First-principles data

Within r²SCAN, Y2Ni4RuGe3 (P-4m2) is found to have an energy above hull (E_hull) of 52 meV/atom, a cohesive energy of 5.06 eV atom⁻¹, a N(EF) of 0.56 per eV per atom, an unrenormalized Sommerfeld coefficient γ0 of 13.2 mJ/(mol K²) and a theoretical density of 7.70 g/cc.
HoCuIn (#189) was studied in r²SCAN, where its isochoric molar heat capacity at 50 K equals 33.9 J/(mol K), its isochoric molar heat capacity at 100 K equals 59.1 J/(mol K), its isochoric molar heat capacity at 200 K equals 70.2 J/(mol K), its isochoric molar heat capacity at 298 K equals 72.6 J/(mol K), its isochoric molar heat capacity at 600 K equals 74.4 J/(mol K) and its isochoric molar heat capacity at 1000 K equals 74.7 J/(mol K).
Within r²SCAN, Ba2RhZrO6 (#225) is found to have an energy above hull (E_hull) of 16 meV/atom, a cohesive energy of 5.96 eV atom⁻¹, a N(EF) of 0.40 per eV per atom, an unrenormalized Sommerfeld coefficient γ0 of 9.5 mJ/(mol K²) and a theoretical density of 6.84 g/cc.
SrAu4Al8Si (#99) was studied in r²SCAN, where its energy above hull (E_hull) equals 13 meV/atom, its cohesive energy equals 4.02 eV atom⁻¹, its N(EF) equals 0.27 per eV per atom, its unrenormalized Sommerfeld coefficient γ0 equals 8.8 mJ/(mol K²), its theoretical density equals 7.04 g/cc and its formation enthalpy with spin-orbit coupling equals -0.563 eV atom⁻¹.
Within r²SCAN, BiMgPtO6 (#102) is found to have an energy above hull (E_hull) of 77 meV/atom, a cohesive energy of 4.18 eV atom⁻¹, a N(EF) of 0.20 per eV per atom, an unrenormalized Sommerfeld coefficient γ0 of 4.14 mJ/(mol K²), a theoretical density of 8.22 g/cc and a formation enthalpy with spin-orbit coupling of -1.176 eV atom⁻¹.
Within r2SCAN+rVV10, LiBa2AuSb2 (#187) is found to have an energy above hull (E_hull) of 5 meV/atom, a cohesive energy of 3.68 eV atom⁻¹, a N(EF) of 0.011 per eV per atom, an unrenormalized Sommerfeld coefficient γ0 of 0.18 mJ/(mol K²), a theoretical density of 6.45 g/cc and a formation enthalpy with spin-orbit coupling of -1.100 eV atom⁻¹.
Within PBEsol+DMFT, SrCo2Pb2 (#139) is found to have a coefficient of the T-linear term in the electronic heat capacity of 11.230 mJ/(mol K²).
CoPt6Ni (P4/mmm) was studied in PBEsol+DMFT, where its coefficient of the T-linear term in the electronic heat capacity equals 106.96 mJ/(mol K²).
Within r²SCAN, Ni2RhPt6 (C2/m) is found to have an energy above hull (E_hull) of 11 meV/atom, a cohesive energy of 5.51 eV atom⁻¹, a N(EF) of 0.72 per eV per atom, an unrenormalized Sommerfeld coefficient γ0 of 15.30 mJ/(mol K²), a theoretical density of 17.81 g/cc and a formation enthalpy with spin-orbit coupling of -0.072 eV atom⁻¹.
Within r²SCAN, Nb2Mo3 (#123) is found to have an energy above hull (E_hull) of 14 meV/atom, a cohesive energy of 6.07 eV atom⁻¹, a N(EF) of 0.58 per eV per atom, an unrenormalized Sommerfeld coefficient γ0 of 6.85 mJ/(mol K²) and a theoretical density of 9.55 g/cc. In experiments on Nb0.4Mo0.6 (alloy, bcc, Im-3m), the Sommerfeld coefficient is 1.62 mJ/(mol K²).
Sc3CrB7 (#63) was studied in r²SCAN, where its energy above hull (E_hull) equals 4 meV/atom, its cohesive energy equals 6.17 eV atom⁻¹, its N(EF) equals 0.19 per eV per atom, its unrenormalized Sommerfeld coefficient γ0 equals 4.8 mJ/(mol K²) and its theoretical density equals 3.97 g/cc.
Ni3PtAl4 (P4/mmm) was studied in r²SCAN, where its energy above hull (E_hull) equals 37 meV/atom, its cohesive energy equals 5.00 eV atom⁻¹, its N(EF) equals 0.39 per eV per atom, its unrenormalized Sommerfeld coefficient γ0 equals 7.28 mJ/(mol K²), its theoretical density equals 8.01 g/cc and its formation enthalpy with spin-orbit coupling equals -0.740 eV atom⁻¹.